Computed values

Calculations on orthorhombic K2LiTe3 in Cmcm, no. 63 with PET-OMat-S (machine-learned potential) yield a cell volume of 876.3 Å³ and a number of formula units Z of 4.
With r2SCAN, we obtain for trigonal Fe2Ga3 in P-3m1, no. 164 a cell volume (Z = 1) of 73.88 Å³ and a volume per atom of 14.78 Å³.
With r2SCAN, we obtain for hexagonal Mg5Pr in P6/mmm, no. 191 a cell volume (6 atoms) of 154.0 Å³.
Calculations on trigonal CaCl6NaSb in P312, no. 149 with PBEsol yield a cell volume (9 atoms) of 248.6 Å³.
With LDA, we obtain for orthorhombic InS in Fmm2, no. 42 a cell volume of 406.1 Å³ and a number of atoms in the cell of 16.
With PET-MAD-S 1.6 (machine-learned potential), we obtain for tetragonal AuBaIn2Si in I4mm, no. 107 a cell volume of 252.0 Å³ and a number of atoms in the cell of 10.
Calculations on Sn2Si in Imm2 with r2SCAN yield a cell volume (Z = 4) of 355.9 Å³ and a volume per atom of 29.66 Å³.
With PBEsol, we obtain for tetragonal MnPd8 in I4/mmm, no. 139 a cell volume (Z = 2) of 259.8 Å³ and a volume per atom of 14.43 Å³.
Calculations on rhombohedral Al3CuY2 in R-3m, no. 166 with r2SCAN yield a cell volume (hexagonal axes) of 346.7 Å³ and a number of formula units Z of 3.
With SG4, we obtain for cubic AuCu in P213, no. 198 a cell volume (Z = 4) of 116.5 Å³.
Calculations on tetragonal BiFO in I-4, no. 82 with r2SCAN yield a cell volume of 387.8 Å³ and a number of atoms in the cell of 24.
Calculations on monoclinic CoPdSi2 in P21, no. 4 with PET-OMat-S (machine-learned potential) yield a cell volume (Z = 2) of 100.7 Å³.
Calculations on InGa2Al3As2P4 in Cm with PET-OMat-S (machine-learned potential) yield a cell volume of 543.1 Å³ and a number of formula units Z of 2.
Calculations on orthorhombic K2LiSb2Sc in Ibam, no. 72 with r2SCAN yield a cell volume of 781.7 Å³ and a number of formula units Z of 4.
With PET-MAD-S 1.6 (machine-learned potential), we obtain for rhombohedral ordered AlP0.6Sb0.4 in R3m, no. 160 a cell volume (hexagonal axes) of 716.3 Å³ and a number of atoms in the cell of 30.
With PBEsol, we obtain for orthorhombic CoIrSr in Imma, no. 74 a cell volume of 208.9 Å³ and a number of formula units Z of 4.
Calculations on orthorhombic Si4Ta3Zr in Pmm2, no. 25 with PET-OMat-S (machine-learned potential) yield a cell volume of 133.5 Å³ and a number of atoms in the cell of 8.
Calculations on Hg2TeSe in P-4m2 with LDA yield a cell volume of 123.9 Å³ and a number of formula units Z of 1.
With r2SCAN+SOC, we obtain for trigonal As2In3 in P-3m1, no. 164 a cell volume of 133.0 Å³ and a number of atoms in the cell of 5.
Calculations on orthorhombic Al5Zn in Pmma, no. 51 with PBEsol yield a cell volume of 192.9 Å³ and a number of atoms in the cell of 12.
With PBEsol, we obtain for rhombohedral HgPb4Se5 in R-3m, no. 166 a cell volume (hexagonal axes, Z = 3) of 816.4 Å³.
With PBEsol, we obtain for cubic H3MgNi in Pm-3m, no. 221 a cell volume (5 atoms) of 36.29 Å³.
With PBE, we obtain for orthorhombic In2S4Sr in Cccm, no. 66 a cell volume (28 atoms) of 752.4 Å³.
With r2SCAN+rVV10, we obtain for orthorhombic F3IO in P212121, no. 19 a cell volume of 296.2 Å³ and a number of atoms in the cell of 20.
Calculations on rhombohedral MgN2Sn in R3m, no. 160 with r2SCAN yield a cell volume (hexagonal axes, 12 atoms) of 168.7 Å³.
Calculations on BeCdSeTe in Pmm2 with SG4 yield a cell volume of 98.70 Å³, a number of formula units Z of 1 and a volume per atom of 24.68 Å³.
Calculations on monoclinic AuNiP3 in C2/m, no. 12 with PBE yield a cell volume (Z = 4) of 328.4 Å³ and a volume per atom of 16.42 Å³.
Calculations on orthorhombic Be4PdPt in Pmn21, no. 31 with r2SCAN yield a cell volume of 123.7 Å³, a number of formula units Z of 2 and a volume per atom of 10.31 Å³.
Calculations on rhombohedral GaGe2SbTe6 in R3, no. 146 with r2SCAN+rVV10 yield a cell volume (hexagonal axes) of 927.3 Å³ and a number of formula units Z of 3.
With r2SCAN+rVV10, we obtain for LaAgMgSe3 in C2/m a cell volume (24 atoms) of 572.9 Å³.
Calculations on tetragonal ordered Hg0.2Cd0.8Se in I-4, no. 82 with r2SCAN yield a cell volume (20 atoms) of 579.7 Å³.
Calculations on Pt3Cu in Pmmm with PBE yield a cell volume of 59.22 Å³ and a number of atoms in the cell of 4.